r2SCAN run on kesterite-type Cu₂MgSnSe₄ (remark: may be too low, without LO-TO splitting) finished: highest phonon frequency = 294 cm-1
r2SCAN run on GaTaO4 in C2/m finished: highest phonon frequency = 1029 cm-1, highest longitudinal phonon frequency at gamma = 1029 cm-1, mean phonon frequency = 385 cm-1, Debye temperature of the mean phonon frequency = 739 K, widest phonon gap = 29 cm-1, zero point energy = 71.6 meV/atom
r2SCAN run on Nb₂Co₂GaBi in I-42d, No. 122 finished: highest phonon frequency = 317 cm-1, highest longitudinal phonon frequency at gamma = 317 cm-1, mean phonon frequency = 191 cm-1, Debye temperature of the mean phonon frequency = 366 K, widest phonon gap = 0 cm-1, zero point energy = 35.5 meV/atom
r2SCAN run on BaLaSi₄N₇ in P6₃mc, No. 186 finished: highest phonon frequency = 1069 cm-1, highest longitudinal phonon frequency at gamma = 1069 cm-1, mean phonon frequency = 481 cm-1, Debye temperature of the mean phonon frequency = 922 K, widest phonon gap = 41 cm-1, zero point energy = 89.4 meV/atom
r2SCAN+rVV10 run on Sn₄As₃ in R-3m, No. 166 finished: highest phonon frequency = 170 cm-1, mean phonon frequency = 109 cm-1, Debye temperature of the mean phonon frequency = 208 K, widest phonon gap = 0 cm-1, zero point energy = 20.2 meV/atom, isochoric specific heat at 298 K = 0.243 J/(g K)
r2SCAN run on YGaO3 in C2/c finished: highest phonon frequency = 768 cm-1, highest longitudinal phonon frequency at gamma = 753 cm-1, mean phonon frequency = 350 cm-1, Debye temperature of the mean phonon frequency = 671 K, widest phonon gap = 27 cm-1, zero point energy = 65.0 meV/atom
r2SCAN+rVV10 run on K5AgBi2 in R-3m finished: highest phonon frequency = 175 cm-1, highest longitudinal phonon frequency at gamma = 175 cm-1, mean phonon frequency = 82 cm-1, Debye temperature of the mean phonon frequency = 158 K, widest phonon gap = 28 cm-1, zero point energy = 15.3 meV/atom
r2SCAN run on Sr₂CaMoO₆ in P2₁/c, No. 14 finished: highest phonon frequency = 786 cm-1, mean phonon frequency = 313 cm-1, Debye temperature of the mean phonon frequency = 601 K, widest phonon gap = 66 cm-1, zero point energy = 58.2 meV/atom, isochoric specific heat at 298 K = 0.493 J/(g K)
r2SCAN+rVV10 run on K₂P₃ in Fmmm, No. 69 finished: highest phonon frequency = 519 cm-1, mean phonon frequency = 194 cm-1, Debye temperature of the mean phonon frequency = 372 K, widest phonon gap = 143 cm-1, zero point energy = 36.1 meV/atom, isochoric specific heat at 298 K = 0.660 J/(g K)
r2SCAN run on Zr₂Pd₂InSb in I-42d, No. 122 finished: highest phonon frequency = 212 cm-1, highest longitudinal phonon frequency at gamma = 212 cm-1, mean phonon frequency = 150 cm-1, Debye temperature of the mean phonon frequency = 287 K, widest phonon gap = 0 cm-1, zero point energy = 27.9 meV/atom
r2SCAN run on Ga₂Al₂GeO₈ in C2/m, No. 12 finished: highest phonon frequency = 852 cm-1, highest longitudinal phonon frequency at gamma = 851 cm-1, mean phonon frequency = 447 cm-1, Debye temperature of the mean phonon frequency = 858 K, widest phonon gap = 0 cm-1, zero point energy = 83.1 meV/atom
r2SCAN+U run on Sr2CoPtO6 in P-1 (remark: has imaginary modes; may be too low, without LO-TO splitting) finished: highest phonon frequency = 714 cm-1
r2SCAN+rVV10 run on 2H-MoTe2 in P63/mmc finished: highest phonon frequency = 293 cm-1, mean phonon frequency = 159 cm-1, Debye temperature of the mean phonon frequency = 305 K, widest phonon gap = 51 cm-1, zero point energy = 29.6 meV/atom, isochoric specific heat at 298 K = 0.201 J/(g K)
r2SCAN run on BiCuO₃ in Pnma, No. 62 finished: highest phonon frequency = 704 cm-1, highest longitudinal phonon frequency at gamma = 704 cm-1, mean phonon frequency = 335 cm-1, Debye temperature of the mean phonon frequency = 643 K, widest phonon gap = 7 cm-1, zero point energy = 62.4 meV/atom
r2SCAN run on SrGa2Si2O8 in C2/c finished: highest phonon frequency = 1101 cm-1, highest longitudinal phonon frequency at gamma = 1101 cm-1, mean phonon frequency = 446 cm-1, Debye temperature of the mean phonon frequency = 855 K, widest phonon gap = 218 cm-1, zero point energy = 82.9 meV/atom
r2SCAN run on Fe2MnSi in Fm-3m finished: highest phonon frequency = 386 cm-1, mean phonon frequency = 268 cm-1, Debye temperature of the mean phonon frequency = 515 K, widest phonon gap = 0 cm-1, zero point energy = 49.9 meV/atom, isochoric specific heat at 298 K = 0.443 J/(g K)